Simulation summary

rVV10 gives WMoTe4 [Pm] a cell volume of 325.0 Å³, a number of formula units Z of 2 and a volume per atom of 27.09 Å³.

r2SCAN+U predicts that CaCu₁₅LaO₆₄Sr₃₉ [P1] has a unit cell volume (Z = 1) of 1715 Å³.

MACE-MPA-0 (machine-learned potential) gives Li₃NbO₄ [I4/mmm] a volume of the conventional unit cell of 150.7 Å³ and a number of atoms in the cell of 16.

PET-OMAD-S (machine-learned potential) predicts that Sn3Si [P3m1] has a volume of the conventional unit cell (4 atoms) of 122.6 Å³.

r2SCAN predicts that BaBr₂O₄ [C2/m] has a unit cell volume (14 atoms) of 257.3 Å³.

r2SCAN gives Co3RhBi4 [P-3m1] a unit cell volume of 163.2 Å³ and a number of atoms in the cell of 8.

MACE-MPA-0 (machine-learned potential) gives Ir₂PuSi₂ [P4/nmm] (remark: not the ground state) a volume of the conventional unit cell (Z = 2) of 170.8 Å³.

PET-OMat-S (machine-learned potential) predicts that LiTaRuSi [F-43m] has a unit cell volume (16 atoms) of 220.4 Å³.

r2SCAN+SOC predicts that ScSn [Cmcm] has a cell volume V of 189.8 Å³, a number of formula units Z of 4 and a volume per atom of 23.72 Å³.

r2SCAN gives rutile GeO2 [P42/mnm] a volume of the conventional unit cell of 56.08 Å³ and a number of formula units Z of 2.

r2SCAN predicts that Ta2Mo2O11 [R-3m] has a volume of the conventional unit cell (hexagonal axes) of 707.9 Å³ and a number of formula units Z of 3.

r2SCAN+rVV10 gives Ge₈S₃Se₃Te₂ [Cm] a unit-cell volume of 776.5 Å³ and a number of formula units Z of 2.

PBEsol gives HfNTi [Pmn2₁] a unit cell volume of 81.42 Å³, a number of atoms in the cell of 6 and a volume per atom of 13.57 Å³.

PET-OMAD-S (machine-learned potential) predicts that Ag₂Al [Cmcm] has a unit cell volume (Z = 4) of 192.3 Å³ and a volume per atom of 16.03 Å³.

SOGGA predicts that AuBi₂Te [R-3m] (remark: doubtful: it relaxed to a cell whose proportions differ from the given one's by over 8%) has a volume of the conventional unit cell (hexagonal axes, Z = 3) of 331.9 Å³.

r2SCAN gives In₂LaMgPd₄ [R-3m] a unit cell volume (hexagonal axes) of 469.3 Å³, a number of atoms in the cell of 24 and a volume per atom of 19.55 Å³.

r2SCAN+D3(BJ) predicts that S₄SnW [C2/m] has a unit cell volume of 500.8 Å³, a number of formula units Z of 4 and a volume per atom of 20.87 Å³.

r2SCAN+rVV10 gives O₄PTl₃ [P6₃] a volume of the conventional unit cell (Z = 2) of 297.6 Å³.

PET-OMat-S (machine-learned potential) gives Pd₂ReTi₃ [P4/mmm] a unit cell volume (Z = 1) of 94.56 Å³.

SevenNet-0 (machine-learned potential) gives NaLiAl2Si4O12 [C2] a volume of the unit cell of 410.7 Å³ and a number of formula units Z of 2.

PBEsol gives LiNaNb₂O₆ [R3] a cell volume (hexagonal axes, 30 atoms) of 340.2 Å³.

PBE gives Ge₆N₁₁Y₃ [P4bm] a volume of the unit cell of 560.8 Å³ and a number of formula units Z of 2.

LDA predicts that BaO₆PbTi₂ [P4/mmm] has a unit-cell volume of 120.0 Å³, a number of atoms in the cell of 10 and a volume per atom of 12.00 Å³.

r2SCAN+rVV10 gives AsGaS₃Zn₃ [Pmm2] a cell volume (8 atoms) of 161.5 Å³ and a volume per atom of 20.19 Å³.